* MgCdF4 in Cmc21: r2SCAN unit cell volume (24 atoms) 293.0 Å³, volume per atom 12.21 Å³
* niobium phosphide (NbP) in I4_1md, #109: AM05 unit cell volume 124.2 Å³, number of formula units Z 4
* Ta4Pd in Fmmm, #69: r2SCAN unit cell volume (20 atoms) 346.6 Å³
* In2AlGaTe4 in Cm: GAM (remark: doubtful: it relaxed to a cell whose proportions differ from the given one's by over 8%) unit cell volume 625.5 Å³, number of atoms in the cell 16, volume per atom 39.10 Å³
* Hf4Cr in I4/m, #87: PBEsol unit cell volume 192.9 Å³, number of formula units Z 2
* Ge3HfO8 in P2/m: PBEsol unit cell volume (12 atoms) 122.9 Å³, volume per atom 10.24 Å³
* YAlGe in P6_3/mmc, #194: r2SCAN unit cell volume 249.2 Å³, number of formula units Z 4
* SnSi2O6 in C2: MACE-MPA-0 (machine-learned potential) unit cell volume 268.1 Å³, number of atoms in the cell 18